1. (103) LaCo$_{2}$B$_{2}$ surface (space group I4/mmm), top layer Co, then LaB$_{2}$: r²SCAN mean of the two principal surface stresses (tension positive) 0.9 N/m
2. Hf$_{2}$ZrN (space group Cmmm), uniaxially strained by -1.2% along [010]: HSE06 wavenumber of the lowest-lying optical phonon at the Brillouin zone centre (negative if imaginary) 121.4 cm-1
3. MgFeV(P$_{2}$O$_{7}$)$_{2}$ (space group P1): r2SCAN+U shifted to the HSE06 gap calculated excess of the optical onset over the energy gap 0.04 eV, energy at which direct absorption first reaches 10 per micrometre 4.68 eV, linear absorption coefficient (direct transitions, 589 nm) 0.00 per μm, ideal solar cell efficiency for a 0.5 μm thick absorber with direct absorption only 9.4 %
4. CdHg$_{3}$Zn$_{2}$Se$_{6}$ (space group P1): Stillinger-Weber (force field) modulus of rigidity (Hill average) 23.10 GPa, aggregate Young's modulus Y (VRH) 60.93 GPa, highest zone-center phonon frequency of the computed cell 307.7 cm-1, ΔH$_{mix}$ relative to Cd$_{2}$ZnSe$_{3}$ (Imm2) and Hg$_{2}$ZnSe$_{3}$ (Imm2) 0.085 meV/atom, VRH Poisson's ratio 0.319, longitudinal wave velocity of the polycrystalline aggregate 3.528 km/s
5. Sc3WHf3N8 (space group R-3m): OFR2 (remark: doubtful: it includes the strain energy of another functional's geometry) enthalpy of formation -1.81 eV per atom
6. C13H7Cl3O2 (space group P-1): r2SCAN+rVV10 elastic stiffness C24 -2.9 GPa, elastic stiffness C25 -0.4 GPa, elastic stiffness C26 1.0 GPa, elastic stiffness C34 4.0 GPa, elastic stiffness C35 -2.6 GPa, elastic stiffness C36 -2.2 GPa
7. LaIr4Sn6 (space group I-42m), 119Sn Mössbauer spectrum: r²SCAN average Mössbauer isomer shift (IS) referenced to CaSnO$_{3}$ or SnO$_{2}$ 1.73 mm/s
8. Ce$_{4}$PaO$_{10}$ (space group I4/mmm): r²SCAN density of states at the Fermi energy 0.60 per eV per atom